Compound  Space group  System  Theory  Remark  Result
Ag2SO3 (silver(I) sulfite)  P2_1/c  Ca replacing Ag (Ca_Ag), crystallographic site 4e at (0.07, 0.02, 0.2), synthesis conditions most favoring the defect  r²SCAN with HSE06 band edges  further charges may be stable  ΔEf(q = +1) with the Fermi energy at the VBM 1.04 eV; ΔEf(q = -1) with the Fermi energy at the VBM 6.30 eV
Cd2Sn2SbP3  C2  Nb on Sn's site, in the growth that favours it most  r²SCAN+rVV10 with HSE06 band edges  -  ΔEf(q = +1) with the Fermi energy at the VBM 1.80 eV; ΔEf(q = 0) with the Fermi energy at the VBM 2.21 eV; ΔEf(q = -1) with the Fermi energy at the VBM 3.26 eV
monoclinic SiAs  C2/m  As vacancy, site 4i at 0.35 0 0.95, in the growth that favours it most  r²SCAN+rVV10 with HSE06 band edges  further charges may be stable  ΔEf(q = +1) with the Fermi energy at the VBM 2.43 eV; ΔEf(q = 0) with the Fermi energy at the VBM 2.54 eV; ΔEf(q = -1) with the Fermi energy at the VBM 3.07 eV; ΔEf(q = -2) with the Fermi energy at the VBM 4.56 eV
RbCu2VS4  Ama2  Mn replacing Cu (Mn_Cu), Wyckoff position 4b at (0.25, 0.4, 0.25), most favourable chemical potential limit for the defect  r²SCAN with HSE06 band edges  -  ΔEf(q = -1) with the Fermi energy at the VBM 1.92 eV